DFT-r2SCAN gives tetragonal Mg₂NiCu [P4/mmm, No. 123] an electrons per atom (filled shells, Ni 3d) of 9.1, a band centre from the Fermi level (filled shells, Ni 3d) of -1.70 eV, an electrons per atom (filled shells, Cu 3d) of 9.9 and a band centre from the Fermi level (filled shells, Cu 3d) of -3.19 eV. r2SCAN+rVV10 predicts that orthorhombic Sr₃Al₂P₄ [Pnnm, No. 58] has an electrons per atom (filled shells, Al 3p) of 1.8, an electrons per atom (filled shells, P 3p) of 4.5 and a band centre from the valence band top (filled shells, P 3p) of -2.00 eV. DFT-r2SCAN predicts that ScNiPdIn [F-43m] has an electrons per atom (filled shells, In 5s) of 1.2, a band centre from the Fermi level (filled shells, In 5s) of -6.41 eV, an electrons per atom (filled shells, In 5p) of 2.6 and a band centre from the Fermi level (filled shells, In 5p) of -3.00 eV. DFT-r2SCAN gives rhombohedral Ba₂PrSbO₆ [R3̄, No. 148] an electrons per atom (filled shells, Sb 5p) of 1.1, a band centre from the valence band top (filled shells, Sb 5p) of -3.72 eV, an electrons per atom (filled shells, O 2p) of 5.1 and a band centre from the valence band top (filled shells, O 2p) of -1.45 eV. r2SCAN+rVV10 gives monoclinic C₅H₁₁ClN₄O [P2₁, No. 4] an electrons per atom (filled shells, N 2p) of 3.1, a band centre from the valence band top (filled shells, N 2p) of -5.12 eV, an electrons per atom (filled shells, Cl 3p) of 5.7 and a band centre from the valence band top (filled shells, Cl 3p) of -0.73 eV. DFT-r2SCAN gives monoclinic Ca₃PtAu₃ [C2/m, No. 12] an electrons per atom (filled shells, Pt 5d) of 9.4, a band centre from the Fermi level (filled shells, Pt 5d) of -2.64 eV, an electrons per atom (filled shells, Au 5d) of 9.8 and a band centre from the Fermi level (filled shells, Au 5d) of -4.71 eV. DFT-r2SCAN gives monoclinic Zr₄GaGe₃ [Pm, No. 6] an electrons per atom (filled shells, Zr 4d) of 3.1, a band centre from the Fermi level (filled shells, Zr 4d) of -2.07 eV, an electrons per atom (filled shells, Ga 4s) of 1.1, a band centre from the Fermi level (filled shells, Ga 4s) of -6.93 eV, an electrons per atom (filled shells, Ga 4p) of 2.3 and a band centre from the Fermi level (filled shells, Ga 4p) of -2.93 eV. DFT-r2SCAN gives tetragonal SrMnGa₃ [I4̄m2, No. 119] an electrons per atom (filled shells, Mn 3d) of 5.5, a band centre from the Fermi level (filled shells, Mn 3d) of -3.24 eV, an electrons per atom (filled shells, Ga 4s) of 1.2, a band centre from the Fermi level (filled shells, Ga 4s) of -6.71 eV, an electrons per atom (filled shells, Ga 4p) of 2.6 and a band centre from the Fermi level (filled shells, Ga 4p) of -2.77 eV. DFT-r2SCAN predicts that orthorhombic Ti₃Pt₂Zn [Pmma, No. 51] has an electrons per atom (filled shells, Ti 3d) of 3.0, a band centre from the Fermi level (filled shells, Ti 3d) of -1.99 eV, an electrons per atom (filled shells, Pt 5d) of 8.9, a band centre from the Fermi level (filled shells, Pt 5d) of -4.27 eV, an electrons per atom (filled shells, Zn 3d) of 9.9 and a band centre from the Fermi level (filled shells, Zn 3d) of -7.50 eV. DFT-r2SCAN predicts that rhombohedral K₆AgF₁₂ [R3̄, No. 148] has an electrons per atom (filled shells, K 3p) of 6.0, a band centre from the valence band top (filled shells, K 3p) of -10.73 eV, an electrons per atom (filled shells, Ag 4d) of 8.9, a band centre from the valence band top (filled shells, Ag 4d) of -3.39 eV, an electrons per atom (filled shells, F 2p) of 5.6 and a band centre from the valence band top (filled shells, F 2p) of -2.41 eV. r2SCAN+rVV10 predicts that orthorhombic SrCaZnSbAs [Cmc2₁, No. 36] has an electrons per atom (filled shells, Zn 3d) of 10, a band centre from the valence band top (filled shells, Zn 3d) of -7.36 eV, an electrons per atom (filled shells, Sb 5s) of 1.8, a band centre from the valence band top (filled shells, Sb 5s) of -9.05 eV, an electrons per atom (filled shells, Sb 5p) of 4.8 and a band centre from the valence band top (filled shells, Sb 5p) of -1.93 eV. r2SCAN+rVV10 predicts that triclinic C₁₁H₁₁AgN₂O₃S [P1̄, No. 2] has an electrons per atom (filled shells, N 2p) of 3.2, a band centre from the valence band top (filled shells, N 2p) of -5.45 eV, an electrons per atom (filled shells, H 1s) of 0.7, a band centre from the valence band top (filled shells, H 1s) of -6.09 eV, an electrons per atom (filled shells, S 3p) of 1.4 and a band centre from the valence band top (filled shells, S 3p) of -6.94 eV. r2SCAN+rVV10 predicts that rhombohedral CaIn₄SnS₈ [R3m, No. 160] has an electrons per atom (filled shells, In 5s) of 0.9, a band centre from the Fermi level (filled shells, In 5s) of -7.32 eV, an electrons per atom (filled shells, In 5p) of 1.5, an electrons per atom (filled shells, Sn 5s) of 1.8, a band centre from the Fermi level (filled shells, Sn 5s) of -5.31 eV and an electrons per atom (filled shells, Sn 5p) of 1.7. DFT-r2SCAN gives hexagonal NiAl₆Ge₂ [P6̄2m, No. 189] an electrons per atom (filled shells, Ge 4p) of 3.0 and a band centre from the Fermi level (filled shells, Ge 4p) of -4.06 eV. DFT-r2SCAN gives NaH2PO4·H2O [Pna21] an electrons per atom (filled shells, H 1s) of 0.4, a band centre from the valence band top (filled shells, H 1s) of -6.54 eV, an electrons per atom (filled shells, P 3p) of 1.1, a band centre from the valence band top (filled shells, P 3p) of -4.89 eV, an electrons per atom (filled shells, O 2p) of 5.0 and a band centre from the valence band top (filled shells, O 2p) of -2.69 eV. DFT-r2SCAN gives orthorhombic Zr₂NiPt [Amm2, No. 38] an electrons per atom (filled shells, Zr 4d) of 3.0, a band centre from the Fermi level (filled shells, Zr 4d) of -2.47 eV, an electrons per atom (filled shells, Ni 3d) of 8.8, a band centre from the Fermi level (filled shells, Ni 3d) of -2.17 eV, an electrons per atom (filled shells, Pt 5d) of 8.8 and a band centre from the Fermi level (filled shells, Pt 5d) of -4.39 eV.